| Compound | Symmetry | System | Theory | Remark | Result | lab value |
|---|---|---|---|---|---|---|
| WMo8 | I4/mmm | +3.6% biaxial strain in the (100) plane | BEEF-vdW | - | D(E) averaged from about 0.2 eV below to about 0.2 eV above E_F 0.669 states/eV per atom | - |
| W3Se4S2 | P-6m2 | W vacancy, site 2h at 1/3 2/3 0.32 | r²SCAN+rVV10 with HSE06 band edges | The perfect crystal gains by a distortion that a defect or a carrier set off in another calculation, so it is probably unstable at 0 K, and these numbers are for the undistorted form | E_ZPL (hole capture, initial charge -1) 0.77 eV; Franck-Condon shift d_FC for capture of a hole by a center of charge -1 0.07 eV; peak photon energy emitted if hole capture by the -1 charge state is radiative 0.70 eV; luminescence band width at room temperature for capture of a hole by the defect with charge -1 0.14 eV | - |
| cubic AlSb(110) covered by hexagonal Co(0001) | - | - | r²SCAN+rVV10 with HSE06 band edges | this method failed a lab check: a barrier's change between two metals on one substrate | electron barrier height 0.93 eV; hole barrier height 0.63 eV | - |
| YAg3Pd4O12 | Im-3 | - | r2SCAN meta-GGA | - | wavelength of the dip in R(λ) 430 nm; reflectance R(λ_dip) 37 % | - |
| Ba2CaIr3O12 | C2/m | - | r2SCAN meta-GGA | - | Ba 5d partial density of states at the Fermi level per eV per Ba atom 0.038; Ca 3d partial density of states at the Fermi level per eV per Ca atom 0.025; Ir 5d partial density of states at the Fermi level per eV per Ir atom 0.54; O 2p partial density of states at the Fermi level per eV per O atom 0.17 | - |
| ScZrRhCu | F-43m | at 12 GPa | r2SCAN meta-GGA | - | min. optical phonon freq. at Γ (imag. as negative) 110.0 1/cm | - |
| FrSnBr3 | Pm-3m | - | r²SCAN+rVV10 | - | valence-band separation E_v1 − E_v2 2.96 eV | - |
| AcMg2H7 | P41212 | - | r2SCAN meta-GGA | - | average Bader volume of Ac 22.6 Å3; average Bader volume of Mg 5.6 Å3; average Bader volume of H 9.8 Å3 | - |
| Rb3UPu3S8 | R-3m | - | HSE06 hybrid DFT | - | calculated lowest direct bandgap 2.22 eV | - |
| PtPdAgZn | Pmmm | - | GGA-PBEsol | - | min. optical phonon freq. at Γ (imag. as negative) 101.4 1/cm; electron-phonon mass enhancement parameter λ 0.225; average distance an electron travels between collisions at room temperature 18.91 nm | - |
| cubic barium zirconium oxide | Pm-3m | - | GW (G0W0 from HSE06) | - | calculated bandgap energy 5.18 eV | band gap 5.3 eV (cubic perovskite) |
| Ba2Mg3Si4 | C2/m | - | r2SCAN meta-GGA | - | volumetric mass density 3.50 g cm⁻³; decomposition energy ΔE_d (compound minus competing phases) -3 meV/atom; atomisation energy per atom 3.51 eV per atom; electronic DOS g(E_F) 0.17 per eV per atom | - |
| cesium tetrafluoroaurate(III) | P4/mmm | - | SG4 | - | volume per atom 19.9 Å^3/atom | - |
| monoclinic hafnium(IV) oxide | - | (Ca_{Hf} + Si_{Hf}) complex | r2SCAN meta-GGA | the host may rearrange around Ca_Hf–Si_Hf(0) | (0/2−) charge transition level above the VBM 0.75 eV | - |
| AgPtB | P-3m1 | -3% uniaxial strain along [11-20], other dimensions held | HSE06 hybrid DFT | doubtful: the cells may differ in a second way, such as a distortion that only some of them made, so their differences needn't come from the stated change | D(E) averaged from about 0.4 eV below to about 0.4 eV above E_F 0.316 states/eV per atom | - |
| V5W2 | R-3m | on the lattice of Ta5W2 | r²SCAN+SOC | - | D(E) averaged from about 0.2 eV below to about 0.2 eV above E_F 1.446 states/eV per atom | - |